Computed values

At the HSE06 level, a pair made of a vacancy on the Te sublattice and a vacancy on the Te sublattice in cubic ZnTe (remark: v_Te–v_Te can rearrange into a lower defect; shallow levels aren't counted) shows a max. stable charge state of 4 e and a min. stable charge state of 0 e.
At the HSE06 level, a pair made of a substitutional P impurity at the Si site and a substitutional B impurity at the Si site in HfSiO4 (space group No. 141) (remark: shallow levels aren't counted) shows a max. stable charge state of 2 e.
According to HSE06, a pair made of a substitutional Nb impurity at the Zr site and a substitutional F impurity at the O site in monoclinic ZrO2 (space group No. 14) (remark: shallow levels aren't counted) has a max. stable charge state of 2 e and a min. stable charge state of 0 e.
At the HSE06 level, a pair made of a substitutional Ti impurity at the Hf site and a substitutional Sc impurity at the Hf site in monoclinic HfO2 (remark: shallow levels aren't counted) shows a max. stable charge state of 2 e and a min. stable charge state of -3 e.